{"formula": "cubic Y2O3", "case": "Hf_Y–Ge_Y", "xc": "r²SCAN", "metastable transition level ε(+1/+2) measured from the VBM [eV]": 2.93, "metastable transition level ε(0/+1) measured from the VBM [eV]": 2.22}